First-principles data

- Cr6CN2 (P-31m): r²SCAN convex hull distance ΔE_hull 93 meV/atom, cohesive energy E_c 4.53 eV per atom, electronic density of states at the Fermi level N(E_F) 0.37 per eV per atom, Sommerfeld constant without mass enhancement 7.92 mJ/(mol K²), density 6.27 g/cm³
- Ba6AsP2O (P2_1/c): r²SCAN+rVV10 convex hull distance ΔE_hull 111 meV/atom, cohesive energy E_c 4.08 eV per atom, electronic density of states at the Fermi level N(E_F) 0.31 per eV per atom, Sommerfeld constant without mass enhancement 7.2 mJ/(mol K²), density 4.79 g/cm³
- PrCu2Si2 (I4/mmm): r²SCAN convex hull distance ΔE_hull 0.0 meV/atom, electronic density of states at the Fermi level N(E_F) 0.24 per eV per atom, Sommerfeld constant without mass enhancement 2.85 mJ/(mol K²), density 6.49 g/cm³; vs measured: Sommerfeld coefficient = 225 mJ/(mol K²)
- indium pyrosilicate (In2Si2O7) (C2/m): GGA-PBEsol directionally averaged linear coefficient of thermal expansion (CTE) at room temperature 2.200 ppm/°C, Gruneisen gamma at room temperature 0.444, molar heat capacity at constant pressure and 300 K 189.5 J/(mol K), 298.15 K entropy 189.5 J/(mol K)
- SmCoSi (P4/nmm): PBEsol+DMFT Sommerfeld constant 7.593 mJ/(mol K²)
- LaPd2GaGe (P4/nmm): PBEsol+DMFT Sommerfeld constant 8.600 mJ/(mol K²)
- TlAgF3 (Pm-3m): r²SCAN convex hull distance ΔE_hull 82 meV/atom, cohesive energy E_c 3.12 eV per atom, electronic density of states at the Fermi level N(E_F) 0.28 per eV per atom, Sommerfeld constant without mass enhancement 3.25 mJ/(mol K²), density 7.47 g/cm³, formation energy per atom including spin-orbit coupling -1.564 eV per atom
- Mn4Rh4Pt5 (I4/m): r²SCAN convex hull distance ΔE_hull 69 meV/atom, cohesive energy E_c 5.27 eV per atom, electronic density of states at the Fermi level N(E_F) 0.85 per eV per atom, Sommerfeld constant without mass enhancement 25.9 mJ/(mol K²), density 14.23 g/cm³, formation energy per atom including spin-orbit coupling -0.412 eV per atom
- Pt4Si (Cmmm): a learned potential, harmonic, at constant volume, on a structure that the potential relaxed and DFT didn't constant-volume heat capacity C_V at 298 K (MLIP, harmonic approximation) 116.5 J/(mol K)
- ordered TiCl1.5Br1.5 (Amm2), +3% biaxial strain in the (010) plane: PBEsol+DMFT Sommerfeld constant 20.752 mJ/(mol K²)
- Sc4PS2 (Cmcm): r²SCAN convex hull distance ΔE_hull 43 meV/atom, cohesive energy E_c 5.32 eV per atom, electronic density of states at the Fermi level N(E_F) 0.62 per eV per atom, Sommerfeld constant without mass enhancement 10.29 mJ/(mol K²), density 3.49 g/cm³
- LaCuH4 (P2_1/m): r²SCAN convex hull distance ΔE_hull 11 meV/atom, cohesive energy E_c 3.31 eV per atom, electronic density of states at the Fermi level N(E_F) 0.04 per eV per atom, Sommerfeld constant without mass enhancement 0.66 mJ/(mol K²), density 5.71 g/cm³